Calculations on Hg2Zn3S2Te3 (R3m) with DFT-r2SCAN yield a cell volume V (hexagonal axes, 30 atoms) of 824.1 Å³.
Calculations on H5 Ir1 Mg3 (C2, #5) with DFT-r2SCAN yield a volume of the unit cell (18 atoms) of 196.4 Å³ and a volume per atom of 10.91 Å³.
With r2SCAN+U, we obtain for Nb3 O6 Ti1 (R-3, #148) a unit cell volume (hexagonal axes, Z = 6) of 786.0 Å³.
Calculations on AlB2-type VB<sub>2</sub> with DFT-PBEsol yield a cell volume V of 23.03 Å³ and a number of formula units Z of 1.